Q: What does r2SCAN+rVV10 give for K2SiAs2 (space group Ibam)?
A: The volume of the conventional unit cell is 579.4 Å³ and the number of atoms in the cell is 20.

Q: What does HISS give for Pd2Al intermetallic (space group No. 12)?
A: The cell volume V is 176.1 Å³, the number of formula units Z is 4 and the volume per atom is 14.68 Å³.

Q: What does PET-OMat-S (machine-learned potential) give for Ge5Si (space group No. 4)?
A: The unit-cell volume is 252.5 Å³ and the number of formula units Z is 2.

Q: What does MACE-MPA-0 (machine-learned potential) give for CaMgIn2Al (space group I-4m2)?
A: The unit cell volume is 257.8 Å³ and the number of atoms in the cell is 10.

Q: What does r2SCAN+U give for Tl2Ba5Mn5(SO4)12 (space group P2)?
A: The cell volume V is 1038 Å³ and the number of atoms in the cell is 72.

Task: estimate the r²SCAN result for the lithium yttrium gold germanide LiYAuGe2 (space group No. 119).
Answer: volume of the conventional unit cell (10 atoms) 184.8 Å³

Q: What does r²SCAN give for B7NP6 (space group I-4m2)?
A: The cell volume V (28 atoms) is 302.9 Å³.

Q: What does r²SCAN give for Ge2O5Pd3 (space group No. 31)?
A: The volume of the unit cell (Z = 2) is 222.0 Å³.

Q: What does PET-MAD-S 1.6 (machine-learned potential) give for Pt2Al3 (space group P-3m1)?
A: The unit-cell volume (Z = 1) is 80.05 Å³.

Task: estimate the r²SCAN result for the magnesium titanium nitride MgTiN2 (space group No. 13).
Answer: unit cell volume (Z = 2) 78.32 Å³

Q: What does r²SCAN give for Ba3NiRu2O9 (space group P63/mmc)?
A: The cell volume V (Z = 2) is 403.2 Å³ and the volume per atom is 13.44 Å³.

Q: What does HSE give for Au4Mg3 (space group Immm)?
A: The cell volume V is 247.4 Å³ and the number of atoms in the cell is 14.

Task: estimate the r²SCAN result for the sodium calcium sulfide Na2CaS3 (space group No. 2).
Answer: unit-cell volume 284.4 Å³ and number of formula units Z 2

Q: What does r2SCAN+rVV10 give for Ni2Ga2Sn intermetallic (space group No. 164)?
A: The unit cell volume is 74.95 Å³ and the number of formula units Z is 1.

Task: estimate the r²SCAN result for CaPd2Al intermetallic (space group No. 59).
Answer: conventional cell volume (8 atoms) 160.2 Å³

Q: What does r2SCAN+rVV10 give for Nd4RuAl (space group F-43m)?
A: The volume of the conventional unit cell is 2616 Å³, the number of atoms in the cell is 96 and the volume per atom is 27.25 Å³.